First-principles data

When K₂ReBr₆ (C2/m, #12) is calculated with r2SCAN+rVV10, the minimum rhenium–bromine bond distance d_min is 2.52 Å and the minimum potassium–bromine bond distance d_min is 3.31 Å.
When K₂SrOsO₆ (I4/m, #87) is calculated with r2SCAN, the minimum osmium–oxygen bond distance d_min is 1.85 Å, the minimum strontium–oxygen bond distance d_min is 2.44 Å and the minimum potassium–oxygen bond distance d_min is 2.85 Å.
We ran r2SCAN+U on FrMn(SeO4)2 (C2/m) and found that its minimum selenium–oxygen bond distance d_min is 1.62 Å, its minimum manganese–oxygen bond distance d_min is 1.95 Å and its minimum francium–oxygen bond distance d_min is 3.23 Å.
When Pu2Rh3P (R-3m) is calculated with r2SCAN, the minimum rhodium–phosphorus bond distance d_min is 2.48 Å and the d_NN(Pu–Pu) is 2.72 Å.
We ran r2SCAN+rVV10 on Ag₆TeS₂ (C2/m, #12) and found that its minimum silver–sulfur bond distance d_min is 2.46 Å and its minimum silver–tellurium bond distance d_min is 2.69 Å.
When CaY₃As₄ (P2/c, #13) is calculated with r2SCAN+rVV10, the minimum yttrium–arsenic bond distance d_min is 2.87 Å and the minimum calcium–arsenic bond distance d_min is 2.95 Å.
We ran r2SCAN on Sc₁₂Ni₅Ga (Immm, #71) and found that its d_NN(Ni–Ni) is 2.33 Å, its minimum scandium–nickel bond distance d_min is 2.49 Å and its minimum scandium–gallium bond distance d_min is 3.02 Å.
When Cu₃Fe₂(SeO₃)₆ (P2₁/c, #14) is calculated with r2SCAN+U, the minimum selenium–oxygen bond distance d_min is 1.69 Å, the minimum copper–oxygen bond distance d_min is 1.94 Å and the minimum iron–oxygen bond distance d_min is 1.96 Å.